First-principles data

With HISS, we obtain for Cu₃Au₂Sn (C2) a conventional cell volume of 186.1 Å³ and a number of formula units Z of 2. With DFT (PBEsol), we obtain for ferroelectric orthorhombic hafnium oxide a conventional cell volume (12 atoms) of 130.6 Å³ and a volume per atom of 10.88 Å³. With DFT (PBEsol), we obtain for beta-tin nitride (P6₃/m) a conventional cell volume of 231.9 Å³ and a number of formula units Z of 2. Calculations on BaCuCrTeS2 (P21/m) with DFT (r2SCAN) yield a conventional cell volume of 283.2 Å³, a number of formula units Z of 2 and a volume per atom of 23.60 Å³. Calculations on rock-salt BaSe (Fm-3m) with PET-OMat-S+D3(BJ) (machine-learned potential) yield a conventional cell volume (8 atoms) of 288.6 Å³. Calculations on Ca₂Ni₂In (Immm) with DFT (r2SCAN) yield a conventional cell volume of 208.1 Å³ and a number of formula units Z of 2. Calculations on ScAu3Al7 (R-3c) with DFT (r2SCAN) yield a conventional cell volume (hexagonal axes) of 1148 Å³ and a number of atoms in the cell of 66. With r2SCAN+rVV10, we obtain for Na₃AgO₂ (Ibam) a conventional cell volume (Z = 4) of 341.5 Å³ and a volume per atom of 14.23 Å³. With hybrid DFT (HSE06), we obtain for ordered CSi₀.₂₅Ge₀.₇₅ (R3m) a conventional cell volume (hexagonal axes, 24 atoms) of 299.9 Å³. With DFT (r2SCAN), we obtain for ScGeS (P4/nmm) a conventional cell volume (Z = 2) of 109.1 Å³. With PET-MAD-S 1.6 (machine-learned potential), we obtain for In4Al2N5P (P3m1) a conventional cell volume (12 atoms) of 183.6 Å³ and a volume per atom of 15.30 Å³. Calculations on body-centered cubic sodium with PET-OMAD-S (machine-learned potential) yield a conventional cell volume (2 atoms) of 72.48 Å³. Calculations on MgYZn₂In (I4̄m2) with r2SCAN+SOC yield a conventional cell volume (10 atoms) of 207.9 Å³ and a volume per atom of 20.79 Å³. Calculations on SnGeSb₄Te₈ (C2/m) with rev-vdW-DF2 yield a conventional cell volume of 891.9 Å³ and a number of atoms in the cell of 28. With r2SCAN+D3(BJ)-ATM, we obtain for Ga₃NPSb (Imm2) a conventional cell volume of 229.1 Å³, a number of atoms in the cell of 12 and a volume per atom of 19.09 Å³. Calculations on indium vanadate (InVO₄) (Cmmm) with PW91 yield a conventional cell volume (Z = 2) of 140.9 Å³ and a volume per atom of 11.74 Å³. Calculations on Li₂CrOF₄ (Cmcm) with PBE+U yield a conventional cell volume (Z = 4) of 381.1 Å³. Calculations on In₅NAs₃Sb (Cm) with PET-OMAD-S (machine-learned potential) yield a conventional cell volume of 532.6 Å³ and a number of formula units Z of 2. With DFT (PBEsol), we obtain for Fe₃Pb (P4mm) (remark: not the ground state; doubtful: it relaxed to a cell whose proportions differ from the given one's by over 8%) a conventional cell volume (Z = 1) of 56.24 Å³. With DFT (r2SCAN), we obtain for Sr₂₁La₆O₂₆ (Imm2) a conventional cell volume of 1866 Å³, a number of formula units Z of 2 and a volume per atom of 17.60 Å³. With DFT (r2SCAN), we obtain for NaTl2Rh3F12 (R-3m) a conventional cell volume (hexagonal axes) of 839.2 Å³, a number of formula units Z of 3 and a volume per atom of 15.54 Å³. Calculations on alpha-aluminum fluoride with DFT (PBEsol) yield a conventional cell volume (hexagonal axes, 24 atoms) of 265.9 Å³. Calculations on Ca2ZnSO6 (R-3) with hybrid DFT (HSE06) yield a conventional cell volume (hexagonal axes, 30 atoms) of 302.5 Å³. Calculations on CaCu₃Sn₄O₁₂ (Im3̄) with MACE-MPA-0 (machine-learned potential) yield a conventional cell volume of 468.2 Å³ and a number of formula units Z of 2.